Simulation summary

| Compound | Space group | System | Functional | Remark | Top optical phonon [cm⁻¹] |
|---|---|---|---|---|---|
| LaPdIrGe2 | No. 119 | - | PBEsol | without LO-TO splitting | 220 |
| BaCa2Mg2In2 | No. 166 | - | MACE-MPA-0 (machine-learned potential) | without LO-TO splitting | 209 |
| CsNdCdTe3 | Cmcm | - | r²SCAN+rVV10 | without LO-TO splitting | 164 |
| C5H8AgBrN2 | No. 12 | - | r²SCAN+rVV10 | has imaginary modes; without LO-TO splitting | 3233 |
| CaZr2TeO8 | No. 65 | - | MACE-MPA-0 (machine-learned potential) | without LO-TO splitting | 732 |
| Sr2PtCuAs2 | P-6m2 | - | PET-MAD-S 1.6 (machine-learned potential) | without LO-TO splitting | 210 |
| C22H12MnO8 | No. 2 | - | r²SCAN+rVV10 | without LO-TO splitting | 3205 |
| MgCd2Zn3S6 | No. 156 | - | PBEsol | without LO-TO splitting | 386 |
| La2BiTe | No. 166 | - | MACE-MPA-0 (machine-learned potential) | without LO-TO splitting | 120 |
| L12 Al3Y | - | - | WC | without LO-TO splitting | 299 |
| SnGe4C | No. 44 | under 3 GPa | SevenNet-l3i5 (machine-learned potential) | without LO-TO splitting | 528 |
| ordered Sn0.75Ge0.25Se | No. 6 | - | LDA | without LO-TO splitting | 202 |